{"compound": "SrCa3Te4", "space_group": "Cmmm", "system": "Sr on Ca's site, site 4f at 0.25 0.25 0.5, in the growth that favours it most", "method": "r2SCAN+rVV10 with HSE06 band edges", "E_form at the VBM (q = 0) [eV]": 0.03}
{"compound": "CsHoCdTe3", "space_group": "Cmcm", "system": "Cs vacancy, in the growth that favours it most", "method": "r2SCAN+rVV10 with HSE06 band edges", "E_form at the VBM (q = 0) [eV]": 1.19, "E_form at the VBM (q = -1) [eV]": 1.23}
{"compound": "La4SiO8", "space_group": "Pnma", "system": "point defect Cr_La, site 4c at 0.01 0.25 0.01, in the growth that favours it most", "method": "r2SCAN with HSE06 band edges", "E_form at the VBM (q = -3) [eV]": 17.10}
{"compound": "ilmenite-type ZnSnO3", "space_group": "R-3", "system": "Cl on O's site, in the growth that favours it most", "method": "r2SCAN with HSE06 band edges", "remark": "further charges may be stable", "E_form at the VBM (q = 0) [eV]": 2.27}
{"compound": "Ga2SiSe", "space_group": "I-42d", "system": "point defect V_Si, in the growth that favours it most", "method": "r2SCAN with HSE06 band edges", "remark": "further charges may be stable", "E_form at the VBM (q = +2) [eV]": 1.52, "E_form at the VBM (q = +1) [eV]": 1.92, "E_form at the VBM (q = 0) [eV]": 2.35, "E_form at the VBM (q = -1) [eV]": 2.79, "E_form at the VBM (q = -2) [eV]": 3.52}
{"compound": "Cu2HgSnTe2Se2", "space_group": "C2", "system": "point defect Dy_Hg, in the growth that favours it most", "method": "r2SCAN+rVV10 with HSE06 band edges", "E_form at the VBM (q = +1) [eV]": 1.42, "E_form at the VBM (q = 0) [eV]": 1.78, "E_form at the VBM (q = -1) [eV]": 2.86}
{"compound": "Ca2NF", "space_group": "Fd-3m", "system": "C on N's site, in the growth that favours it most", "method": "r2SCAN with HSE06 band edges", "remark": "further charges may be stable", "E_form at the VBM (q = 0) [eV]": 2.03, "E_form at the VBM (q = -1) [eV]": 4.12}
{"compound": "GeSb2Te4", "space_group": "R3m", "system": "N on Te's site, site 3a at 0 0 0.11, in the growth that favours it most", "method": "r2SCAN+rVV10 with HSE06 band edges", "E_form at the VBM (q = 0) [eV]": 2.47, "E_form at the VBM (q = -1) [eV]": 2.47}
{"compound": "Cs2Ba3Cu2Sb2S10", "space_group": "C2/m", "system": "point defect V_Ba, site 2a at 0 0 0, in the growth that favours it most", "method": "r2SCAN+rVV10 with HSE06 band edges", "remark": "further charges may be stable", "E_form at the VBM (q = +2) [eV]": 1.59, "E_form at the VBM (q = +1) [eV]": 1.72, "E_form at the VBM (q = 0) [eV]": 1.71, "E_form at the VBM (q = -2) [eV]": 2.68}
{"compound": "zincblende GeSi", "space_group": "F-43m", "system": "point defect Ta_i, in the growth that favours it most", "method": "r2SCAN with HSE06 band edges", "E_form at the VBM (q = +3) [eV]": 4.83, "E_form at the VBM (q = +2) [eV]": 4.15, "E_form at the VBM (q = +1) [eV]": 4.28, "E_form at the VBM (q = 0) [eV]": 4.86, "E_form at the VBM (q = -1) [eV]": 5.80}
{"compound": "BaMgO2", "space_group": "Cmcm", "system": "point defect N_O, site 4c at 0 0.69 0.25, in the growth that favours it most", "method": "r2SCAN with HSE06 band edges", "E_form at the VBM (q = 0) [eV]": 1.17, "E_form at the VBM (q = -1) [eV]": 3.76}
{"compound": "HfMo2O8", "space_group": "P-31c", "system": "interstitial Mo, in the growth that favours it most", "method": "r2SCAN+rVV10 with HSE06 band edges", "E_form at the VBM (q = +6) [eV]": -10.27, "E_form at the VBM (q = +5) [eV]": -9.36, "E_form at the VBM (q = +4) [eV]": -7.88, "E_form at the VBM (q = +3) [eV]": -5.88, "E_form at the VBM (q = +2) [eV]": -2.12}
{"compound": "antifluorite magnesium germanide", "space_group": "Fm-3m", "system": "point defect Ge_i, in the growth that favours it most", "method": "r2SCAN with HSE06 band edges", "remark": "further charges may be stable", "E_form at the VBM (q = +2) [eV]": 1.48, "E_form at the VBM (q = +1) [eV]": 1.96, "E_form at the VBM (q = 0) [eV]": 2.46}
{"compound": "RbDyS2", "space_group": "R-3m", "system": "interstitial S, in the growth that favours it most", "method": "r2SCAN+rVV10 with HSE06 band edges", "remark": "further charges may be stable", "E_form at the VBM (q = +2) [eV]": 0.64, "E_form at the VBM (q = +1) [eV]": 1.09, "E_form at the VBM (q = 0) [eV]": 1.53, "E_form at the VBM (q = -2) [eV]": 7.57}
{"compound": "Cu2Al2Te3Se", "space_group": "C2", "system": "point defect Mg_Cu, in the growth that favours it most", "method": "r2SCAN+rVV10 with HSE06 band edges", "E_form at the VBM (q = +1) [eV]": 0.23, "E_form at the VBM (q = -1) [eV]": 4.04}
{"compound": "C28H20Br2HgN8O2", "space_group": "P-1", "system": "point defect Cl_O, in equilibrium with the phases into which the crystal would decompose", "method": "r2SCAN+rVV10 with HSE06 band edges", "remark": "further charges may be stable", "E_form at the VBM (q = +1) [eV]": 1.52, "E_form at the VBM (q = 0) [eV]": 2.33}
{"compound": "ScPSe3S", "space_group": "P-1", "system": "point defect V_Se, site 2i at 0.12 0.54 0.79, in the growth that favours it most", "method": "r2SCAN+rVV10 with HSE06 band edges", "remark": "further charges may be stable", "E_form at the VBM (q = +2) [eV]": 0.25, "E_form at the VBM (q = +1) [eV]": 0.41, "E_form at the VBM (q = 0) [eV]": 0.96}
{"compound": "monoclinic zirconium dioxide", "space_group": "P21/c", "system": "point defect Ta_Zr, in the growth that favours it most", "method": "r2SCAN with HSE06 band edges", "E_form at the VBM (q = +1) [eV]": -3.77, "E_form at the VBM (q = -1) [eV]": 5.88}
{"compound": "kesterite-type copper magnesium tin selenide", "system": "point defect Cu_Mg, in the growth that favours it most", "method": "r2SCAN with HSE06 band edges", "remark": "further charges may be stable", "E_form at the VBM (q = -1) [eV]": 0.72}
{"compound": "NaCl-type calcium selenide", "system": "point defect F_Se, in the growth that favours it most", "method": "r2SCAN+rVV10 with HSE06 band edges", "E_form at the VBM (q = +1) [eV]": -1.38, "E_form at the VBM (q = 0) [eV]": 1.33}
{"compound": "BaMoO3(SeO3)", "space_group": "P21/c", "system": "point defect Cl_O, site 4e at 0.49 0.15 0.33, in the growth that favours it most", "method": "r2SCAN with HSE06 band edges", "remark": "further charges may be stable", "E_form at the VBM (q = +1) [eV]": -0.81, "E_form at the VBM (q = 0) [eV]": 2.23, "E_form at the VBM (q = -1) [eV]": 5.18}
{"compound": "beta-bismuth(III) oxide", "system": "point defect Li_i, in the growth that favours it most", "method": "r2SCAN with HSE06 band edges", "E_form at the VBM (q = +1) [eV]": -1.32, "E_form at the VBM (q = 0) [eV]": 1.35}
{"compound": "K2Zn(H2P2O7)2·2H2O", "space_group": "P-1", "system": "point defect F_O, site 2i at 0.05 0.21 0.77, in the growth that favours it most", "method": "r2SCAN with HSE06 band edges", "E_form at the VBM (q = +1) [eV]": -2.47, "E_form at the VBM (q = -1) [eV]": 5.99}
{"compound": "BiCdS2Br", "space_group": "C2/m", "system": "point defect V_Br, in the growth that favours it most", "method": "r2SCAN with HSE06 band edges", "remark": "further charges may be stable", "E_form at the VBM (q = +1) [eV]": -0.91, "E_form at the VBM (q = -1) [eV]": 3.44}
{"compound": "Zn3BeS4", "space_group": "I-42m", "system": "point defect Be_Zn, site 4d at 0 0.5 0.25, in the growth that favours it most", "method": "r2SCAN with HSE06 band edges", "E_form at the VBM (q = +2) [eV]": 0.93, "E_form at the VBM (q = 0) [eV]": 0.12, "E_form at the VBM (q = -2) [eV]": 8.52}
{"compound": "copper(III) oxide", "space_group": "Fdd2", "system": "substitutional vanadium on the copper site, in equilibrium with the phases into which the crystal would decompose", "method": "r2SCAN with HSE06 band edges", "remark": "further charges may be stable", "E_form at the VBM (q = +2) [eV]": -1.52, "E_form at the VBM (q = +1) [eV]": -0.31}
{"compound": "zircon-type holmium arsenate", "system": "point defect As_i, in the growth that favours it most", "method": "r2SCAN with HSE06 band edges", "E_form at the VBM (q = +5) [eV]": -5.48, "E_form at the VBM (q = +4) [eV]": -4.16, "E_form at the VBM (q = +3) [eV]": -3.52, "E_form at the VBM (q = +2) [eV]": -1.14, "E_form at the VBM (q = +1) [eV]": 1.02, "E_form at the VBM (q = 0) [eV]": 5.16}
{"compound": "CaCdSn2Se4", "space_group": "P2/m", "system": "point defect Cr_Cd, in the growth that favours it most", "method": "r2SCAN+rVV10 with HSE06 band edges", "remark": "further charges may be stable", "E_form at the VBM (q = +2) [eV]": 0.62, "E_form at the VBM (q = +1) [eV]": 0.12}
{"compound": "SrNiF6", "space_group": "R-3m", "system": "point defect V_F, in the growth that favours it most", "method": "r2SCAN with HSE06 band edges", "E_form at the VBM (q = 0) [eV]": 0.68}
{"compound": "sulvanite-type copper tantalum sulfide", "system": "point defect V_Ta, in the growth that favours it most", "method": "r2SCAN with HSE06 band edges", "E_form at the VBM (q = -2) [eV]": 5.47, "E_form at the VBM (q = -4) [eV]": 11.36}
{"compound": "NdBi2O4Br", "space_group": "P4/mmm", "system": "point defect Sn_Bi, in the growth that favours it most", "method": "r2SCAN with HSE06 band edges", "E_form at the VBM (q = 0) [eV]": 1.53, "E_form at the VBM (q = -1) [eV]": 3.13}
{"compound": "akimotoite (magnesium metasilicate)", "system": "point defect Si_Mg, in the growth that favours it most", "method": "r2SCAN with HSE06 band edges", "E_form at the VBM (q = +2) [eV]": -6.10, "E_form at the VBM (q = 0) [eV]": 5.03, "E_form at the VBM (q = -1) [eV]": 12.21, "E_form at the VBM (q = -2) [eV]": 20.05}